{"formula": "ZnMnGa4Se8", "sg": "P-4", "xc": "r²SCAN+rVV10", "elastic constant (C16) [GPa]": 1.2}